Simulation summary

With PBEsol+SOC, we obtain for Au<sub>3</sub>Ag<sub>2</sub> in I4/mmm a highest phonon energy of 21 meV.